Task: estimate the DFT-r2SCAN result for He at an interstitial site in Al$_3$Ni$_2$Si [#139].
Answer: difference in total cell magnetic moment (with minus without one interstitial He atom) 0.00 μ_B